{"formula": "Ca3MgNb2O9", "sg": "P21/c", "xc": "r2SCAN", "energy above the ground-state hull [meV/atom]": 0.0, "atomisation energy per atom [eV atom⁻¹]": 6.31, "density [g/cm3]": 4.40}
{"formula": "monoclinic BaBiCuTe3", "sg": "P21/m, #11", "xc": "r2SCAN+rVV10", "energy above the ground-state hull [meV/atom]": 31, "atomisation energy per atom [eV atom⁻¹]": 3.54, "density [g/cm3]": 6.60, "formation energy with SOC [eV atom⁻¹]": -0.763}
{"formula": "orthorhombic Cu2SnO3", "sg": "Imm2, #44", "case": "CB electrons", "xc": "r2SCAN+SOC", "remark": "The undoped crystal's own electrons and holes change the coefficient by 10 μV/K or more up to 10²¹ per cm³ at 300 K, up to 10²¹ at 600 K and up to 10²¹ at 900 K, and the second set's often at heavier doping and lower temperature too. Those values hang on the overlap, and on giving electrons and holes the same relaxation time. r2SCAN can close a real gap. HSE06 gives these bands no gap", "thermoelectric power at room temperature and a carrier density of 1e+18 cm⁻³ [μV/K]": -14, "thermoelectric power at room temperature and a carrier density of 1e+19 cm⁻³ [μV/K]": -14, "thermoelectric power at room temperature and a carrier density of 1e+20 cm⁻³ [μV/K]": -20, "thermoelectric power at room temperature and a carrier density of 1e+21 cm⁻³ [μV/K]": -53}
{"formula": "AgMoO2(AsO4)", "sg": "P212121", "xc": "r2SCAN", "c-axis hole effective mass [m0]": 10, "hole effective mass along the a axis [m0]": 16, "b-axis hole mass mh,b [m0]": 23}
{"formula": "Sc3InCN", "sg": "P-3m1", "xc": "r2SCAN", "remark": "metallic, and in good metals electrons carry most of the heat", "ratio of bulk modulus to shear modulus": 1.66, "longitudinal wave velocity [km s⁻¹]": 6.24, "transverse sound velocity [km s⁻¹]": 3.61, "average acoustic velocity [km s⁻¹]": 4.00, "Debye temperature [K]": 473, "minimum lattice contribution to the thermal conductivity [W/mK]": 1.2}
{"formula": "Ba4Te3", "sg": "R-3m", "xc": "r2SCAN+rVV10", "number of electrons per f.u. not assigned to any atom": 0.43}
{"formula": "trigonal SrMg5P4", "sg": "P-3m1, #164", "xc": "r2SCAN", "vib. free energy (50 K) [meV/atom]": 42, "vib. free energy (100 K) [meV/atom]": 40, "vib. free energy (200 K) [meV/atom]": 27, "vib. free energy (298 K) [meV/atom]": 4, "vib. free energy (600 K) [meV/atom]": -107, "vib. free energy (1000 K) [meV/atom]": -314}
{"formula": "YFe3Ge2", "sg": "C2/m", "xc": "r2SCAN", "D(EF) [per eV per atom]": 0.36}
{"formula": "monoclinic K2(HCO3)F·H2O", "sg": "P21/m, #11", "case": "holes", "xc": "r2SCAN+SOC", "remark": "The holes are so heavy that they may hop rather than move in bands, which the calculation assumes", "thermoelectric power at room temperature and a carrier density of 1e+18 cm⁻³ [μV/K]": 820, "thermoelectric power at room temperature and a carrier density of 1e+19 cm⁻³ [μV/K]": 621, "thermoelectric power at room temperature and a carrier density of 1e+20 cm⁻³ [μV/K]": 422, "thermoelectric power at room temperature and a carrier density of 1e+21 cm⁻³ [μV/K]": 219}
{"formula": "Si6CSn4Ge", "sg": "P1", "case": "at 4 GPa", "xc": "r2SCAN", "volume [Å^3/atom]": 21.5}
{"formula": "orthorhombic Cs2LiPS4", "sg": "Fddd, #70", "xc": "r2SCAN+rVV10", "me* [m0]": 0.97}
{"formula": "hexagonal LaInO3", "sg": "P63cm, #185", "case": "T = 300 K", "xc": "r2SCAN", "lattice heat conductivity [W/mK]": 12, "lattice thermal conductivity κ_pure of isotopically pure material [W/mK]": 12, "lattice thermal conductivity at a grain size of 100 nm [W/mK]": 5.3, "lattice contribution to the thermal diffusivity [mm²/s]": 5.5, "constant-volume heat capacity [MJ/(m³ K)]": 2.20, "anharmonic phonon line width in % of frequency (heat-capacity-weighted average)": 2.5}
{"formula": "α-GaGeTe(0001) covered by cubic TiW(111) [bcc (111)]", "xc": "r2SCAN+rVV10 with HSE06 band edges", "remark": "this method failed a lab check: a barrier's change between two metals on one substrate", "n-type barrier height [eV]": 0.79, "p-type barrier height [eV]": 0.01}
{"formula": "a-Ge10As5Te40Se45 (at.%)", "xc": "r2SCAN+rVV10", "remark": "a learned potential made the glass; this method failed its lab check; its conductivities tend to be low", "Allen–Feldman thermal conductivity κAF at room temperature [W/mK]": 0.127, "coefficient of thermal diffusivity at room temperature [mm²/s]": 0.104}
{"formula": "Na2RhO2F", "sg": "P-3m1", "xc": "r2SCAN", "effective mass of holes in the a–b plane [m0]": 6.1}
{"formula": "monoclinic AgCuZnF6", "sg": "C2/c, #15", "xc": "r2SCAN+U", "energy above the ground-state hull [meV/atom]": 29, "density [g/cm3]": 5.09}
{"formula": "triclinic C8H14ClN3O4", "sg": "P-1, #2", "xc": "r2SCAN+rVV10", "distance between the nearest hydrogen and oxygen atoms [angstrom]": 1.01, "distance between the nearest hydrogen and nitrogen atoms [angstrom]": 1.04, "distance between the nearest carbon and hydrogen atoms [angstrom]": 1.08, "distance between the nearest carbon and oxygen atoms [angstrom]": 1.21, "distance between the nearest carbon and nitrogen atoms [angstrom]": 1.35, "distance between the nearest hydrogen and chlorine atoms [angstrom]": 1.95}
{"formula": "1H-CaAlSi", "sg": "P-6m2", "case": "(10-10) surface, ending in Al over Si and, on the other side, ending in Ca over Si", "xc": "r2SCAN", "surface energy averaged over both terminations [J/m^2]": 1.22, "average tensile surface stress (τ11 + τ22)/2 [N/m]": 1.1}
{"formula": "BaTeSe", "sg": "Cc", "xc": "r2SCAN+rVV10 shifted to the HSE06 gap", "calculated offset of the absorption onset above the band gap [eV]": 0.05, "photon energy at which the direct absorption coefficient reaches 10 μm⁻¹ [eV]": 1.60, "η_max of an ideal 0.5 μm thick solar cell (direct transitions only) [%]": 31.3}
{"formula": "C14H13N3O2", "sg": "P-1", "xc": "r2SCAN+rVV10", "formation energy from the elements [eV atom⁻¹]": -0.11}
{"formula": "delafossite YCuO2", "sg": "R-3m", "xc": "r2SCAN", "energy above the ground-state hull [meV/atom]": 21, "atomisation energy per atom [eV atom⁻¹]": 6.02, "density [g/cm3]": 5.00}
{"formula": "SrNbSi2O7", "sg": "C2", "xc": "r2SCAN", "volume [Å^3/atom]": 12.6}
{"formula": "orthorhombic Nb2MnIr5", "sg": "Amm2, #38", "xc": "r2SCAN", "D(EF) [per eV per atom]": 0.37}
{"formula": "SrSiN2", "sg": "P21/c", "case": "Fe on Sr's site", "xc": "r2SCAN with HSE06 band edges", "E_ZPL (hole capture, initial charge -1) [eV]": 2.39, "lattice reorganization energy λ (h⁺ capture, initial q = -1) [eV]": 0.89, "avg. phonon energy (h⁺ capture at q = -1) [meV]": 50, "lower bound on the Huang–Rhys factor S for hole capture in charge state -1": 18.0, "classical energy barrier for hole capture by multiphonon emission at charge -1 [eV]": 0.63, "emission peak energy for radiative hole capture in charge state -1 [eV]": 1.50}